DFT results

## MgCN2 [I-42d]
DD-RSH-CAM results
offset of the lowest direct gap above the band gap calculated with DD-RSH-CAM: 0.00 eV

## MgTeO₄ [P2/c, #13]
DD-RSH-CAM with spin-orbit coupling results
offset of the lowest direct gap above the band gap calculated with DD-RSH-CAM: 0.09 eV

## LiBiS₂ [Fd-3m, #227]
DD-RSH-CAM with spin-orbit coupling results
offset of the lowest direct gap above the band gap calculated with DD-RSH-CAM: 0.29 eV